Calculated properties

r2SCAN predicts that ordered Mg0.25Cd0.75Te (space group I-42m) has an ordinary index of refraction n_o (E ⊥ c) of 2.584 and a refractive index for light polarized along the c axis of 2.581. r²SCAN+U predicts that Ca1 F4 Fe1 (space group C2/c) has a net magnetization of 0.67 Bohr magnetons per atom. r²SCAN+rVV10 predicts that CdC2O4·3H2O (space group P-1) has a shortest H–O distance of 0.97 Å, a shortest C–O distance of 1.25 Å and a shortest Cd–O distance of 2.28 Å. HSE06 predicts that H1 Te1 Tl1 (space group P-1) (-0.8% (100) biaxial strain) has a calculated E_g of 0.28 eV. r2SCAN predicts that Fe1 P1 Pd4 Pt1 (space group P4/mmm) has a P 3p electron count per atom (filled states) of 3.5 and a centre of gravity of the occupied P 3p states with respect to the Fermi energy of -5.46 eV. r2SCAN predicts that CaIn2Si2O8 (space group P21/c) has a modulus of the indium nuclear quadrupole coupling e²Qq/h of 93.7 MHz, a highest nuclear quadrupole resonance frequency of indium of 15.1 MHz, a Si-site V_zz of 1.78 ×10²¹ V/m² and an asymmetry parameter η of the Si EFG tensor of 0.27. r²SCAN shifted to the HSE06 gap predicts that ThCr2Si2-type BaZn2P2 has an ordinary refractive index at 589 nm of 3.40 and a refractive index n_c at 589 nm of 3.65. r2SCAN predicts that K1 Mg1 P1 (space group P4/nmm) has a stiffness coefficient c11 of 81.7 GPa, a stiffness coefficient c12 of 8.8 GPa, a stiffness coefficient c13 of 18.8 GPa, a stiffness coefficient c33 of 48.7 GPa, a stiffness coefficient c44 of 15.0 GPa and a stiffness coefficient c66 of 33.8 GPa. HSE06 predicts that Cu2 S2 Se1 Sn1 (space group Cc) has a calculated smallest valence-to-conduction band gap at the same k-point of 0.567 eV and a hole conductivity effective mass (directional harmonic mean) of 0.252 m_0. r2SCAN gives Er2Si2O7 (erbium disilicate) (space group P21/c) a highest lattice vibrational frequency of 1163 cm-1, a highest long-wavelength LO phonon frequency ω_LO of 1163 cm-1, an arithmetic mean of the phonon frequencies of 448 cm-1, a Debye characteristic temperature from the first moment of the phonon spectrum of 860 K, a maximum phonon gap of 159 cm-1 and an E_ZPE of 83.4 meV per atom. r²SCAN+U gives Sr2FeMoO6 (strontium ferromolybdate) (space group P21/c) a magnetization of 0.38 T. In the lab, Sr2FeMoO6 (I4/m) shows a saturation magnetisation of 0.25 T (298 K). PBEsol gives ordered InAl0.5Ga0.5Se3 (space group P1) a mean atomic volume of 26.5 Å3/atom.